Computed values

1. Cu2CaSi2 (I4/mmm, tetragonal): PBE unit-cell volume 165.9 Å³, number of atoms in the cell 10, volume per atom 16.59 Å³
2. Sn3RhMg3 (P63/mmc, hexagonal): r2SCAN unit-cell volume (Z = 2) 298.9 Å³
3. CdSc2S4 (I-4): LDA unit-cell volume 337.7 Å³, number of atoms in the cell 14
4. CoPdOSe (R3m, rhombohedral): PBE unit-cell volume (hexagonal axes, Z = 3) 174.4 Å³
5. ZnRuNb (P63/mmc, hexagonal): MACE-MPA-0 (machine-learned potential) unit-cell volume 90.78 Å³, number of atoms in the cell 6
6. In3TiN4 (Pm, monoclinic): LDA unit-cell volume 115.8 Å³, number of formula units Z 1
7. SnAl2Ba3O9 (P-3m1, trigonal): MACE-MPA-0 (machine-learned potential) unit-cell volume (Z = 1) 196.8 Å³, volume per atom 13.12 Å³
8. PtSi3P2 (P1, triclinic): r2SCAN+rVV10 unit-cell volume (Z = 2) 204.4 Å³
9. MoTi3C3N (Cm, monoclinic): r2SCAN unit-cell volume (16 atoms) 160.0 Å³, volume per atom 9.997 Å³
10. AuMnS2 (P-6m2, hexagonal): r2SCAN unit-cell volume (4 atoms) 76.96 Å³, volume per atom 19.24 Å³
11. AgRh8 (I4/mmm, tetragonal): GFN1-xTB (tight binding) unit-cell volume (Z = 2) 270.7 Å³
12. ULiI6 (P-31m, trigonal): r2SCAN+rVV10 unit-cell volume 319.4 Å³, number of formula units Z 1, volume per atom 39.93 Å³
13. GeV3C3Sn (Pmm2, orthorhombic): PBEsol unit-cell volume (Z = 1) 114.2 Å³, volume per atom 14.28 Å³
14. GaIn5P4Sb2 (C222, orthorhombic): HSE06 unit-cell volume 660.6 Å³, number of formula units Z 2, volume per atom 27.53 Å³
15. zinc-blende chromium monoantimonide: MACE-MPA-0 (machine-learned potential) unit-cell volume (8 atoms) 241.9 Å³
16. Hf3Se4Te2 (C2/m, monoclinic): r2SCAN+D3(BJ) unit-cell volume 494.2 Å³, number of atoms in the cell 18
17. ScLaS3 (P3m1, trigonal): PBEsol unit-cell volume (5 atoms) 111.5 Å³, volume per atom 22.30 Å³
18. ZnAuTi4C2 (P-6m2, hexagonal): PBEsol unit-cell volume 107.5 Å³, number of formula units Z 1
19. AuPt2La (C2/m, monoclinic): PBEsol unit-cell volume 151.0 Å³, number of formula units Z 2
20. Hf6Ge7Se7 (C2/m, monoclinic): r2SCAN+rVV10 unit-cell volume (Z = 4) 1512 Å³, volume per atom 18.90 Å³
21. LaTaO4 (Cmc21): HSE06 unit-cell volume (24 atoms) 328.6 Å³
22. AlIn2YN4 (P2/m, monoclinic): PET-OMAD-S (machine-learned potential) unit-cell volume 96.35 Å³, number of atoms in the cell 8, volume per atom 12.04 Å³
23. Al2In3As2Sb3 (R3m, rhombohedral): PET-MAD-S 1.6 (machine-learned potential) unit-cell volume (hexagonal axes, 30 atoms) 897.8 Å³
24. PtCs2F4 (P4/mmm, tetragonal): r2SCAN+rVV10 unit-cell volume 165.4 Å³, number of atoms in the cell 7
25. MoWS4 (P-6m2, hexagonal): rVV10 unit-cell volume 111.4 Å³, number of atoms in the cell 6
26. AlMoSb (I4mm, tetragonal): LDA unit-cell volume 99.14 Å³, number of formula units Z 2
27. Bi2InGa (P3m1, trigonal): PET-MAD-S 1.6 (machine-learned potential) unit-cell volume (4 atoms) 141.1 Å³
28. LuTe (lutetium monotelluride) (P-6m2, hexagonal): OFR2 unit-cell volume 53.54 Å³, number of formula units Z 1, volume per atom 26.77 Å³
29. LuAcNa2Se4 (P2/m, monoclinic): r2SCAN+SOC unit-cell volume (Z = 1) 220.9 Å³
30. Hf2TiC3 (I4/mmm): PBEsol unit-cell volume (Z = 2) 139.1 Å³
31. IrP2O5 (P1, triclinic): r2SCAN+rVV10 unit-cell volume 876.2 Å³, number of atoms in the cell 72, volume per atom 12.17 Å³
32. CaB2C2 (Pnnm, orthorhombic): PBEsol unit-cell volume 108.5 Å³, number of atoms in the cell 10